Calculated properties

When Cu2InAlSe4 [I-4] is calculated with r2SCAN+SOC (remark: The undoped crystal's own electrons and holes change the coefficient by 10 μV/K or more up to 10¹⁸ per cm³ at 600 K and up to 10¹⁹ at 900 K, and the second set's often at heavier doping and lower temperature too. Those values, of which some even have their sign reversed, hang on the gap, and on giving electrons and holes the same relaxation time. r2SCAN usually makes a gap too narrow. HSE06 gives these bands a gap of 1.42 eV), the undoped conductivity over relaxation time (600 K) is 0.0098 ×10¹⁸ per Ω m s and the undoped conductivity over relaxation time (900 K) is 0.15 ×10¹⁸ per Ω m s.